Simulation summary

According to r²SCAN, MgPd2 (space group C2/m) has a bare conduction-electron plasma energy Ep of 5.03 eV, a lowest bare plasma energy over all polarisations of 4.77 eV, a plasmonic quality factor −ε1/ε2 at 633 nm of 0.37, a solar energy absorption of an opaque layer of 37 %, a VLT (10 nm film) of 25 % and a hyperbolic bandwidth of 0.00 eV.
According to r²SCAN, Pd3AuGa4 (space group R3) has a bare conduction-electron plasma energy Ep of 4.92 eV, a lowest bare plasma energy over all polarisations of 4.82 eV, a position of the lowest plasmon resonance of 13.58 eV, a solar energy absorption of an opaque layer of 41 %, a VLT (10 nm film) of 16 % and a hyperbolic bandwidth of 0.00 eV.
At the r²SCAN level, Mg8Ir2Sn (space group Immm) shows a bare conduction-electron plasma energy Ep of 3.85 eV, a lowest bare plasma energy over all polarisations of 3.12 eV, a position of the lowest plasmon resonance of 13.34 eV, a plasmonic quality factor −ε1/ε2 at 633 nm of 0.20, a solar energy absorption of an opaque layer of 37 % and a VLT (10 nm film) of 24 %.
At the r²SCAN level, La2RuCu2 (space group C2/m) shows a bare conduction-electron plasma energy Ep of 2.55 eV, a lowest bare plasma energy over all polarisations of 2.27 eV, a position of the lowest plasmon resonance of 11.04 eV, a plasmonic quality factor −ε1/ε2 at 633 nm of 0.00, a solar energy absorption of an opaque layer of 42 % and a VLT (10 nm film) of 21 %.